First-principles data

With r2SCAN+rVV10, we obtain for SrCuScTe3 (Cmcm) a G of 22.2 GPa, an elastic modulus (E) of 57.6 GPa, a Poisson ratio (ν) of 0.29, a D_calc of 5.83 g/cm^3, a bulk modulus B of 46.4 GPa and a universal anisotropy index A^U of 2.2.
Calculations on YMg2In (P4/mmm) with r2SCAN yield a G of 30.3 GPa, an elastic modulus (E) of 76.0 GPa, a Poisson ratio (ν) of 0.25, a D_calc of 4.30 g/cm^3, a bulk modulus B of 51.1 GPa and a universal anisotropy index A^U of 2.9.
Calculations on brannerite-type ZnV2O6 with r2SCAN yield a G of 37 GPa and an elastic modulus (E) of 93 GPa.
With r2SCAN, we obtain for HfTi2As (Cmcm) a G of 78.7 GPa, an elastic modulus (E) of 199 GPa, a Poisson ratio (ν) of 0.26, a D_calc of 8.28 g/cm^3, a bulk modulus B of 139 GPa and a universal anisotropy index A^U of 0.32.
Calculations on C11H14O4 (P21) with r2SCAN+rVV10 yield a G of 8.2 GPa, an elastic modulus (E) of 21.3 GPa, a Poisson ratio (ν) of 0.30, a D_calc of 1.48 g/cm^3, a bulk modulus B of 17.1 GPa and a universal anisotropy index A^U of 1.1.
With r2SCAN, we obtain for NiZnGa (P42/mmc) a G of 57.1 GPa, an elastic modulus (E) of 148 GPa, a Poisson ratio (ν) of 0.29, a D_calc of 7.28 g/cm^3, a bulk modulus B of 117 GPa and a universal anisotropy index A^U of 1.1.
With r2SCAN, we obtain for NiPt2Zn3 (P4/mmm) a G of 69.5 GPa, an elastic modulus (E) of 186 GPa, a Poisson ratio (ν) of 0.34, a D_calc of 13.4 g/cm^3, a bulk modulus B of 187 GPa and a universal anisotropy index A^U of 1.4.
Calculations on Tl3In3Se2S4 (C2/m) with r2SCAN yield a G of 24 GPa and an elastic modulus (E) of 62 GPa.
Calculations on NaY11Zr3TcO24 (P1) with r2SCAN yield a G of 58 GPa and an elastic modulus (E) of 152 GPa.
Calculations on Ni2IrTe6 (C2/m) with r2SCAN+rVV10 yield a G of 30.2 GPa, an elastic modulus (E) of 76.6 GPa, a Poisson ratio (ν) of 0.27, a D_calc of 8.50 g/cm^3, a bulk modulus B of 47.3 GPa and a universal anisotropy index A^U of 1.7.
With r2SCAN, we obtain for La3Ni4 (Immm) a G of 14.1 GPa, an elastic modulus (E) of 39.3 GPa, a Poisson ratio (ν) of 0.39, a D_calc of 7.28 g/cm^3, a bulk modulus B of 60.0 GPa and a universal anisotropy index A^U of 1.1.
With r2SCAN+rVV10, we obtain for Ac3Sb2N (Pnma) a G of 29 GPa and an elastic modulus (E) of 74 GPa.
With r2SCAN, we obtain for LiAgF4 (C2/c) a G of 22.1 GPa, an elastic modulus (E) of 56.2 GPa, a Poisson ratio (ν) of 0.27, a D_calc of 4.41 g/cm^3, a bulk modulus B of 38.4 GPa and a universal anisotropy index A^U of 1.0.
With r2SCAN, we obtain for Ba2Al3Si (Pmm2) a G of 34.6 GPa, an elastic modulus (E) of 82.5 GPa, a Poisson ratio (ν) of 0.19, a D_calc of 3.56 g/cm^3, a bulk modulus B of 43.6 GPa and a universal anisotropy index A^U of 0.16.
Calculations on CuMg2AlS4 (I-42m) with r2SCAN yield a G of 26 GPa and an elastic modulus (E) of 71 GPa.
With r2SCAN, we obtain for Sc11Ir4 (Fm-3m) a G of 36 GPa and an elastic modulus (E) of 98 GPa.